{"compound": "tetragonal intermetallic CrCu4Rh2Pd", "space_group": "P-4m2, No. 115", "method": "DFT-PBEsol", "volumetric mass density [g/cm³]": 10.28, "mean distance to the closest neighbouring atom [angstrom]": 2.553, "cell parameter a [angstrom]": 3.689, "unit-cell parameter c [angstrom]": 7.338, "average Cu-site bond length (12 nearest neighbors) [angstrom]": 2.605}
{"compound": "tetragonal Mo2Ca2SrBa3O12", "space_group": "P-4m2, No. 115", "method": "DFT (r2SCAN)", "volumetric mass density [g/cm³]": 5.49, "decomposition energy (negative if stable) [meV per atom]": 18, "cohesive energy per atom [eV per atom]": 5.79}
{"compound": "triclinic CuHfVO5 (copper hafnium vanadium oxide)", "space_group": "P-1, No. 2", "method": "DFT (r2SCAN)", "volumetric mass density [g/cm³]": 7.29, "decomposition energy (negative if stable) [meV per atom]": 59, "cohesive energy per atom [eV per atom]": 6.21, "total density of states (TDOS) at E_F [per eV per atom]": 0.15}
{"compound": "monoclinic Pt4Hf2Mg2Sb3As", "space_group": "C2, No. 5", "method": "DFT (r2SCAN)", "volumetric mass density [g/cm³]": 10.89, "mean distance to the closest neighbouring atom [angstrom]": 2.691, "cell parameter a [angstrom]": 8.853, "unit-cell parameter b [angstrom]": 12.59, "unit-cell parameter c [angstrom]": 6.252, "lattice angle β of the conventional cell [deg]": 134.6}
{"compound": "amorphous La53Si30Ta17 oxide", "method": "r2SCAN+rVV10", "remark": "a learned potential made the glass", "specific mass [g/cm³]": 5.66}
{"compound": "tetragonal LiBaB8 (lithium barium boride)", "space_group": "P4mm, No. 99", "method": "DFT (r2SCAN)", "volumetric mass density [g/cm³]": 3.71, "decomposition energy (negative if stable) [meV per atom]": 19, "cohesive energy per atom [eV per atom]": 5.73, "total density of states (TDOS) at E_F [per eV per atom]": 0.09}
{"compound": "monoclinic Cu2WO5 (copper tungsten oxide)", "space_group": "C2/m, No. 12", "method": "r2SCAN+U", "volumetric mass density [g/cm³]": 6.02, "decomposition energy (negative if stable) [meV per atom]": 66}
{"compound": "orthorhombic TaHfCs2ON3", "space_group": "Pbca, No. 61", "method": "DFT (r2SCAN)", "volumetric mass density [g/cm³]": 6.57, "decomposition energy (negative if stable) [meV per atom]": 23, "cohesive energy per atom [eV per atom]": 5.70}
{"compound": "cubic intermetallic BaCuGa", "space_group": "P213, No. 198", "method": "DFT (r2SCAN)", "volumetric mass density [g/cm³]": 5.84, "decomposition energy (negative if stable) [meV per atom]": -11, "cohesive energy per atom [eV per atom]": 3.26, "total density of states (TDOS) at E_F [per eV per atom]": 0.24}
{"compound": "orthorhombic Al2ZnSiN4", "space_group": "Imma, No. 74", "method": "DFT (r2SCAN)", "volumetric mass density [g/cm³]": 3.94, "decomposition energy (negative if stable) [meV per atom]": 77, "cohesive energy per atom [eV per atom]": 5.28}
{"compound": "orthorhombic TlFeMo2O8 (thallium iron molybdenum oxide)", "space_group": "Pnma, No. 62", "method": "r2SCAN+U+rVV10", "volumetric mass density [g/cm³]": 5.43, "decomposition energy (negative if stable) [meV per atom]": 11}
{"compound": "tetragonal PtPd6GeTe2", "space_group": "I4mm, No. 107", "method": "DFT (r2SCAN)", "volumetric mass density [g/cm³]": 11.34, "decomposition energy (negative if stable) [meV per atom]": 129, "cohesive energy per atom [eV per atom]": 4.11, "total density of states (TDOS) at E_F [per eV per atom]": 0.42}